- benitoite-type KMgP3O9, oxygen self-interstitial, under the most favorable growth conditions for the defect: r2SCAN with HSE06 band edges (remark: further charges may be stable) defect formation energy at mid-gap 1.43 eV